Simulation summary

Calculations on electrons in CoTaTe₂ [P3m1] with r2SCAN + SOC (remark: The undoped crystal's own electrons and holes change the coefficient by 10 μV/K or more up to 10¹⁹ per cm³ at 600 K and up to 10²⁰ at 900 K, and the second set's often at heavier doping and lower temperature too. Those values, of which some even have their sign reversed, hang on the gap, and on giving electrons and holes the same relaxation time. r2SCAN usually makes a gap too narrow. HSE06 gives these bands a gap of 0.70 eV) yield a Seebeck coefficient α for a doping density of 1e+18/cm³ at 300 K of -605 μV/K, a Seebeck coefficient α for a doping density of 1e+19/cm³ at 300 K of -410 μV/K, a Seebeck coefficient α for a doping density of 1e+20/cm³ at 300 K of -227 μV/K and a Seebeck coefficient α for a doping density of 1e+21/cm³ at 300 K of -116 μV/K.